Simulation summary

a-ZrO₂ with a Ti₃Bi overlayer by r²SCAN (remark: a learned potential made the glass) => Φ_m,vac (separated metal slab) 3.48 eV, unrelaxed work of separation 2.11 J m⁻²
a-Al₂O₃ with a largely disordered Ba overlayer, with 4.5 interfacial O atoms per nm² by r²SCAN (remark: a learned potential made the glass) => Φ_m,vac (separated metal slab) 2.533 eV
CoNi on amorphous ZrO2 by r²SCAN (remark: a learned potential made the glass) => Φ_m,vac (separated metal slab) 4.382 eV, unrelaxed work of separation 2.016 J m⁻²